First-principles data

Ni8SiB2 [C2/m]; r2SCAN; reflectance (450 nm) 51 %; reflectance (550 nm) 56 %; reflectance (633 nm) 61 %; reflectance (650 nm) 62 %
Ti4C3Bi [No. 166], (11-20) facet, 7.9 Å thick film; r2SCAN+SOC; density of states within about 0.2 eV of the Fermi level 0.573 states/eV per atom
Ti6In2CO [No. 225]; r2SCAN; permittivity at 633 nm (ε1) 12; permittivity at 633 nm (ε2) 21
Cd2TeSe [No. 156], p-type transport; HSE06 + SOC; highest power factor over relaxation time (300 K) 3.7 ×10¹⁰ W/(m K² s); highest power factor over relaxation time (600 K) 10 ×10¹⁰ W/(m K² s); highest power factor over relaxation time (900 K) 18 ×10¹⁰ W/(m K² s)
Mo-W compound MoW3 [No. 71], (010) in-plane biaxial strain of -2%; PET-OMat-S (machine-learned potential); lowest optical phonon at the zone centre (negative if imaginary) 139.3 cm⁻¹
hexagonal BeO(10-10)/tetragonal BAsO4(100) heterointerface; r2SCAN+rVV10 with HSE06 band edges; valence offset (film less substrate) 3.81 eV; conduction offset (film less substrate) 6.66 eV
TiCr3C2N2 [No. 12]; rMS-RPBEl (remark: doubtful: it includes the strain energy of another functional's geometry); energy of formation -0.28 eV per atom
Hf-Zr-Zn-In compound HfZrZn2In [No. 38]; r2SCAN; energy of formation -0.35 eV per atom
Cu2HgGe0.267Sn0.733S4 [No. 121], random solid solution; HSE06; calculated gap bowing 0.04 eV
cesium rubidium sodium sulfide (CsRbNa2S2) [No. 99]; r2SCAN+rVV10 shifted to the HSE06 gap; refractive index at 589 nm (across c) 1.96; refractive index at 589 nm (along c) 1.98
lithium strontium niobium oxide (Li2Sr2Nb3O10) [No. 139], (102) facet; r2SCAN+rVV10; surface energy 1.30 J/m²
indium aluminum oxide (InAlO3) [No. 148], p-type transport; HSE06 + SOC; Seebeck coefficient at 300 K (doping 1e+18 per cm³) 750 μV/K; Seebeck coefficient at 300 K (doping 1e+19 per cm³) 552 μV/K; Seebeck coefficient at 300 K (doping 1e+20 per cm³) 354 μV/K; Seebeck coefficient at 300 K (doping 1e+21 per cm³) 166 μV/K
amorphous Al58Si35Ba7 oxide; r2SCAN+rVV10 (remark: a learned potential made the glass); density 2.99 g/cm³
Fe-Co-Ni compound FeCo2Ni3 [No. 65]; r2SCAN; largest atomic moment 3.04 μB; magnetisation 1.57 T; size of the spin polarisation at Fermi level 62 %; lead of parallel spins over the best other order 111 meV per magnetic atom
Ta-Nb-Ru compound Ta4Nb4Ru [No. 139]; r2SCAN; mean Bader basin volume (Ta) 17.3 Å³; mean Bader basin volume (Nb) 16.8 Å³; mean Bader basin volume (Ru) 19.7 Å³
defect chalcopyrite zinc thiogallate [No. 82], at 300 kelvin; r2SCAN; frequency below which heat is carried in 100 nm grains (50%) 64 cm-1; frequency below which heat is carried in 100 nm grains (90%) 104 cm-1
C15 TaV2 [Fd-3m], (111) surface; r2SCAN+rVV10; surface energy 3.21 J/m²
lanthanum oxyselenide [No. 164]; r2SCAN; hole Frohlich coupling 2.52; hole polaron binding 127 meV; hole polaron mass 2.1 m_e; mean longitudinal polar phonon 49 meV
strontium zinc bismuth phosphide (Sr2ZnBiP) [No. 11], p-type transport; HSE06 + SOC; Seebeck coefficient at 600 K (doping 1e+18 per cm³) 408 μV/K; Seebeck coefficient at 600 K (doping 1e+19 per cm³) 222 μV/K; Seebeck coefficient at 600 K (doping 1e+20 per cm³) 89 μV/K
L10 NiFe [No. 123], ε_[100] = -1.5%, uniaxial; optPBE-vdW; density of states within about 0.2 eV of the Fermi level 0.647 states/eV per atom; spin polarisation near the Fermi level -42.58 %; largest spin moment on one atom 2.615 μB; energy relative to the unstrained cell 2.601 meV/atom; uniaxial stress, positive in tension -4.462 GPa [experimental value: unstrained Fe0.5Ni0.5 (alloy, Fm-3m): ordered moment = 2.6 μB (for Fe, neutron diffraction and magnetometry)]
dimanganese nitride [No. 194], at 2 GPa; HISS; volume 8.5 Å³ per atom
Cs4Sr3Br10 [I4/mmm]; r2SCAN+rVV10 shifted to the HSE06 gap; refractive index at long wavelengths 1.66; electronic permittivity 2.77; refractive index at 589 nm 1.69; birefringence at long wavelengths 0.005; birefringence at 589 nm 0.005; Abbe number 36
Ti-Sn compound Ti3Sn [No. 59]; LDA (remark: doubtful: it includes the strain energy of another functional's geometry); energy of formation -0.33 eV per atom
strontium silver oxide (Sr2AgO3) [No. 71], spin-orbit: if heavy; r2SCAN; logarithmic mean energy of the phonons that couple 29.0 meV; product of λ and the phonons' mean square energy in r2SCAN, with any correction for spin-orbit coupling 243 meV²